r²SCAN+U predicts that CsNpVBr6 (P312, no. 149) has an average QTAIM atomic volume of Cs of 40.3 Å3, an average QTAIM atomic volume of Np of 22.3 Å3, an average QTAIM atomic volume of V of 12.7 Å3 and an average QTAIM atomic volume of Br of 40.6 Å3.

r2SCAN gives CaAg2Au4Ge (R-3m, no. 166) an average QTAIM atomic volume of Ca of 12.2 Å3, an average QTAIM atomic volume of Ag of 17.6 Å3, an average QTAIM atomic volume of Au of 22.1 Å3 and an average QTAIM atomic volume of Ge of 15.2 Å3.